Be–S in 10 nm of Ga21In15N36; drift-diffusion with HSE06 capture coefficients and radiative matrix elements, and fixed Auger coefficients; η_int at 1000 A/cm² 47.9 %